First-principles data

At the r2SCAN+rVV10 level, CCl₄F₄Si [#215] shows a unit-cell volume of 222.4 Å³ and a number of atoms in the cell of 10.
At the SevenNet-l3i5 (machine-learned potential) level, Cs2NbBr4I2 [I4/mmm] shows a cell volume (Z = 2) of 736.6 Å³.
According to MACE-MPA-0 (machine-learned potential), Ca₂Cl₂FeO₂ [#139] has a unit cell volume of 235.8 Å³ and a number of formula units Z of 2.
At the PET-OMAD-S (machine-learned potential) level, B₃InSb₄ [#160] shows a volume of the unit cell (hexagonal axes, Z = 3) of 509.2 Å³.
At the r2SCAN level, Y2Au3Ge [Pmm2] shows a volume of the conventional unit cell of 127.1 Å³ and a number of formula units Z of 1.
According to PET-OMat-S (machine-learned potential), MoCrSb4 [Cm] has a volume of the unit cell (12 atoms) of 251.4 Å³.
According to PBEsol, AgIn₄Sb [#12] has a unit cell volume of 289.6 Å³ and a number of atoms in the cell of 12.
At the SevenNet-0 (machine-learned potential) level, HfO₈Si₂Sn [#47] shows a cell volume V of 125.8 Å³ and a number of atoms in the cell of 12.
According to r2SCAN+D3(BJ), PtSSe [#12] has a cell volume V of 480.2 Å³, a number of formula units Z of 8 and a volume per atom of 20.01 Å³.
At the LDA level, ordered PbHgS₁.₅Se₀.₅ [#166] shows a volume of the conventional unit cell (hexagonal axes) of 542.5 Å³ and a number of atoms in the cell of 24.
According to r2SCAN, F₃Sc [#165] has a unit cell volume of 234.0 Å³ and a number of formula units Z of 6.
At the LAK level, Cs₂F₆Hf [#164] shows a conventional cell volume (9 atoms) of 172.3 Å³ and a volume per atom of 19.15 Å³.
According to HSE06, NiO₆SrTe [#149] has a unit cell volume (Z = 1) of 118.0 Å³.
At the r2SCAN level, Cl₄NbORb [#75] shows a conventional cell volume of 193.8 Å³ and a number of atoms in the cell of 7.
At the r2SCAN level, TiTaC2 [P4/mmm] shows a cell volume V of 42.78 Å³ and a number of atoms in the cell of 4.
At the EAM (force field) level, Mo₃Ta [#225] shows a unit cell volume (16 atoms) of 257.5 Å³.
According to PBEsol, AgLaO₈Se₂ [#164] has a unit cell volume (12 atoms) of 194.8 Å³.
At the HSE06 level, YAgOTe [R-3m] shows a cell volume V (hexagonal axes) of 501.3 Å³, a number of atoms in the cell of 24 and a volume per atom of 20.89 Å³.
According to N12, BiScSe [#129] has a unit cell volume (Z = 2) of 145.3 Å³.
According to r2SCAN, Bi₄Na₃Te₈ [#164] has a cell volume (15 atoms) of 502.5 Å³ and a volume per atom of 33.50 Å³.
At the r2SCAN+rVV10 level, Ag₈Al₅F₂₈K₂Mn [#83] shows a volume of the conventional unit cell of 555.3 Å³ and a number of atoms in the cell of 44.
At the r2SCAN level, LiWIr2 [R3m] shows a cell volume V (hexagonal axes) of 174.0 Å³ and a number of atoms in the cell of 12.
At the HSE06 level, Mg₃S₂Te₄Zn₃ [#156] shows a unit cell volume (Z = 1) of 333.3 Å³ and a volume per atom of 27.77 Å³.
At the vdW-DF-cx level, EuIr₂Si₂ [#139] shows a unit cell volume of 167.9 Å³, a number of atoms in the cell of 10 and a volume per atom of 16.79 Å³.
According to vdW-DF3-opt1, Rh₃TaTi₂ [#123] has a volume of the unit cell (Z = 1) of 89.02 Å³ and a volume per atom of 14.84 Å³.
At the rev-vdW-DF2 level, NNbO₂Sr [#46] shows a unit cell volume of 272.9 Å³, a number of atoms in the cell of 20 and a volume per atom of 13.64 Å³.
According to LDA, Al₂B₂PSb₃ [#187] has a cell volume V (8 atoms) of 158.6 Å³ and a volume per atom of 19.83 Å³.
According to r2SCAN+rVV10, Mo₃ReSn₄W₄ [#38] has a volume of the unit cell (24 atoms) of 440.9 Å³ and a volume per atom of 18.37 Å³.
According to PET-OMAD-S (machine-learned potential), As₂Au₂BaCa [#12] has a unit cell volume of 288.6 Å³ and a number of formula units Z of 2.
According to PBEsol, Al₂GaLu₄O₁₂Sc [#146] has a unit cell volume (hexagonal axes) of 686.0 Å³ and a number of formula units Z of 3.
According to PBEsol+SOC, Tl3ClBr2 [P-3m1] has a unit cell volume of 202.2 Å³ and a number of atoms in the cell of 6.
At the r2SCAN+rVV10 level, CsHg₃Pd₂ [#191] shows a unit cell volume of 150.8 Å³ and a number of formula units Z of 1.